compound; symmetry; case; functional; remark; result
triclinic MgS2O7; P-1, No. 2; H interstitial (H_i); r²SCAN with HSE06 band edges; -; "no. of unpaired electrons for defect charge +1 0.00; no. of unpaired electrons for defect charge 0 1; no. of unpaired electrons for defect charge -1 0.00"
pseudowollastonite-type BaGeO3; -; Ba self-interstitial (Ba_i); r²SCAN with HSE06 band edges; further charges may be stable; "no. of unpaired electrons for defect charge +2 0.00; no. of unpaired electrons for defect charge +1 1"
Bi10Mo3O24; C2; N on O's site, site 4c at 0.18 0.14 0.84; r²SCAN with HSE06 band edges; further charges may be stable; "no. of unpaired electrons for defect charge +3 0.00; no. of unpaired electrons for defect charge +2 1; no. of unpaired electrons for defect charge -1 0.00"
tetragonal ordered Cd0.5Zn0.5Te; I-42d, No. 122; Te-on-Cd antisite defect (TeCd); r²SCAN+rVV10 with HSE06 band edges; -; "no. of unpaired electrons for defect charge +2 0.00; no. of unpaired electrons for defect charge +1 1; no. of unpaired electrons for defect charge 0 0.00; no. of unpaired electrons for defect charge -1 1; no. of unpaired electrons for defect charge -2 0.00"
cubic ordered Hg0.25Cd0.75S; P-43m, No. 215; S-on-Cd antisite defect (SCd); r²SCAN+rVV10 with HSE06 band edges; further charges may be stable; "no. of unpaired electrons for defect charge +2 0.00; no. of unpaired electrons for defect charge +1 1; no. of unpaired electrons for defect charge 0 0.00; no. of unpaired electrons for defect charge -2 0.00"
tetragonal BaWO4; -; W vacancy defect (VW); r²SCAN with HSE06 band edges; -; "no. of unpaired electrons for defect charge +2 2; no. of unpaired electrons for defect charge +1 1; no. of unpaired electrons for defect charge 0 0.00; no. of unpaired electrons for defect charge -1 1; no. of unpaired electrons for defect charge -2 2; no. of unpaired electrons for defect charge -3 1"
orthorhombic MgSO4; Cmcm, No. 63; Al dopant on a Mg site (AlMg); r²SCAN with HSE06 band edges; further charges may be stable; "no. of unpaired electrons for defect charge +1 0.00; no. of unpaired electrons for defect charge 0 1"
2H-WTe2; -; I dopant on a Te site (ITe); r²SCAN+rVV10 with HSE06 band edges; further charges may be stable; "no. of unpaired electrons for defect charge +1 0.00; no. of unpaired electrons for defect charge 0 1"
tetragonal Sc2TeO6; P42/mnm, No. 136; Sb dopant on a Te site (SbTe); r²SCAN with HSE06 band edges; further charges may be stable; "no. of unpaired electrons for defect charge 0 1; no. of unpaired electrons for defect charge -1 0.00"
SrY2S4; Pnma; N on S's site, site 4c at 0.48 0.25 0.28; r²SCAN with HSE06 band edges; -; "no. of unpaired electrons for defect charge +3 0.00; no. of unpaired electrons for defect charge +2 1; no. of unpaired electrons for defect charge +1 0.00; no. of unpaired electrons for defect charge -1 0.00"
orthorhombic Ba4MgSi2N6; Fddd, No. 70; Ba vacancy defect (VBa), at (x, y, z) = (0.12, 0.12, 0.47), Wyckoff 16g; r²SCAN with HSE06 band edges; further charges may be stable; "no. of unpaired electrons for defect charge -1 1; no. of unpaired electrons for defect charge -2 0.00"
1T-PtS2; -; F dopant on a S site (FS); r²SCAN+rVV10 with HSE06 band edges; -; "no. of unpaired electrons for defect charge +1 0.00; no. of unpaired electrons for defect charge 0 1"
α-AlF3; R-3c, No. 167; F vacancy defect (VF); r²SCAN with HSE06 band edges; -; "no. of unpaired electrons for defect charge +1 0.00; no. of unpaired electrons for defect charge 0 1; no. of unpaired electrons for defect charge -1 0.00"
tetragonal SrAu2S2; I41/amd, No. 141; Mn dopant on a Sr site (MnSr); r²SCAN+rVV10 with HSE06 band edges; -; "no. of unpaired electrons for defect charge +1 4; no. of unpaired electrons for defect charge 0 5"
BaZn2O3; Immm; N on O's site, site 4j at 0.5 0 0.21; r²SCAN with HSE06 band edges; further charges may be stable; "no. of unpaired electrons for defect charge +3 2; no. of unpaired electrons for defect charge +1 2; no. of unpaired electrons for defect charge 0 1; no. of unpaired electrons for defect charge -1 0.00"
triclinic In3AsSe6; P-1, No. 2; N dopant on a Se site (NSe), 2i site at (0.29, 0.34, 0.86); r²SCAN+rVV10 with HSE06 band edges; further charges may be stable; "no. of unpaired electrons for defect charge 0 1; no. of unpaired electrons for defect charge -1 0.00"
triclinic Sr5Mo2N7; P-1, No. 2; Mo vacancy defect (VMo), 2i site at (0.38, 0.79, 0.41); r²SCAN with HSE06 band edges; -; "no. of unpaired electrons for defect charge 0 0.00; no. of unpaired electrons for defect charge -1 1; no. of unpaired electrons for defect charge -2 0.00; no. of unpaired electrons for defect charge -3 1"
orthorhombic BiInS3; Pnma, No. 62; In-on-Bi antisite defect (InBi); r²SCAN+rVV10 with HSE06 band edges; further charges may be stable; "no. of unpaired electrons for defect charge +2 0.00; no. of unpaired electrons for defect charge 0 0.00; no. of unpaired electrons for defect charge -1 1; no. of unpaired electrons for defect charge -2 0.00"
Mo2Se3S; P3m1; S vacancy; r²SCAN+rVV10 with HSE06 band edges; -; "no. of unpaired electrons for defect charge 0 0.00; no. of unpaired electrons for defect charge -1 1"
24R-SiC; -; C vacancy defect (VC), site at 0 0 0.24, multiplicity 3, Wyckoff letter a; r²SCAN with HSE06 band edges; -; "no. of unpaired electrons for defect charge +2 0.00; no. of unpaired electrons for defect charge +1 1; no. of unpaired electrons for defect charge 0 0.00"
orthorhombic InAsS3; Pnma, No. 62; Se dopant on an As site (SeAs); r²SCAN+rVV10 with HSE06 band edges; -; "no. of unpaired electrons for defect charge +1 0.00; no. of unpaired electrons for defect charge 0 1; no. of unpaired electrons for defect charge -1 0.00"
monoclinic Sr2TaN3; C2/c, No. 15; Ta self-interstitial (Ta_i); r²SCAN with HSE06 band edges; -; "no. of unpaired electrons for defect charge +5 0.00; no. of unpaired electrons for defect charge +3 0.00; no. of unpaired electrons for defect charge +2 1; no. of unpaired electrons for defect charge +1 0.00; no. of unpaired electrons for defect charge 0 1; no. of unpaired electrons for defect charge -1 0.00"
YWN3; C2/c; W on N's site, site 8f at 0.13 0.24 0.15; r²SCAN with HSE06 band edges; further charges may be stable; "no. of unpaired electrons for defect charge +2 1; no. of unpaired electrons for defect charge +1 0.00; no. of unpaired electrons for defect charge -1 0.00; no. of unpaired electrons for defect charge -2 1; no. of unpaired electrons for defect charge -3 0.00"
tetragonal ordered Mg0.5Cd0.5Te; I-42d, No. 122; Cd vacancy defect (VCd); r²SCAN+rVV10 with HSE06 band edges; -; "no. of unpaired electrons for defect charge +2 0.00; no. of unpaired electrons for defect charge -1 1; no. of unpaired electrons for defect charge -2 0.00"
cubic Y2O3; Ia-3; Li on Y's site, site 8a at 0 0 0; r²SCAN with HSE06 band edges; -; "no. of unpaired electrons for defect charge +2 0.00; no. of unpaired electrons for defect charge +1 1; no. of unpaired electrons for defect charge 0 0.00; no. of unpaired electrons for defect charge -1 1; no. of unpaired electrons for defect charge -2 0.00"
monoclinic Rb3Ac2BiS6; C2/m, No. 12; Rb-on-Ac antisite defect (RbAc); r²SCAN+rVV10 with HSE06 band edges; further charges may be stable; "no. of unpaired electrons for defect charge 0 0.00; no. of unpaired electrons for defect charge -1 1; no. of unpaired electrons for defect charge -2 0.00"
1T-HfS2; P-3m1; Nb on Hf's site; r²SCAN+rVV10 with HSE06 band edges; -; "no. of unpaired electrons for defect charge +1 0.00; no. of unpaired electrons for defect charge 0 1; no. of unpaired electrons for defect charge -1 2"
monoclinic Ag2ZnIn2S5; Cm, No. 8; In vacancy defect (VIn), site at 0.81 0 0.8, multiplicity 2, Wyckoff letter a; r²SCAN with HSE06 band edges; further charges may be stable; "no. of unpaired electrons for defect charge +1 0.00; no. of unpaired electrons for defect charge -1 0.00; no. of unpaired electrons for defect charge -2 1; no. of unpaired electrons for defect charge -3 0.00"
Al4GeO8; C2/m; Ge vacancy; r²SCAN with HSE06 band edges; further charges may be stable; "no. of unpaired electrons for defect charge +2 0.00; no. of unpaired electrons for defect charge +1 1; no. of unpaired electrons for defect charge -1 3; no. of unpaired electrons for defect charge -2 2; no. of unpaired electrons for defect charge -3 1; no. of unpaired electrons for defect charge -4 0.00"
trigonal ordered CdSe0.5S0.5; P3m1, No. 156; N dopant on a S site (NS); r²SCAN+rVV10 with HSE06 band edges; -; "no. of unpaired electrons for defect charge +2 1; no. of unpaired electrons for defect charge +1 0.00; no. of unpaired electrons for defect charge 0 1; no. of unpaired electrons for defect charge -1 0.00"
Ba3Sc4O9; R-3m; N on O's site, site 18h at 0.16 0.84 0.78; r²SCAN with HSE06 band edges; -; "no. of unpaired electrons for defect charge +2 1; no. of unpaired electrons for defect charge +1 0.00; no. of unpaired electrons for defect charge -1 0.00"
CuPt-ordered In0.5Ga0.5P; R3m, No. 160; P self-interstitial (P_i); r²SCAN with HSE06 band edges; -; "no. of unpaired electrons for defect charge +1 0.00; no. of unpaired electrons for defect charge 0 1; no. of unpaired electrons for defect charge -1 0.00"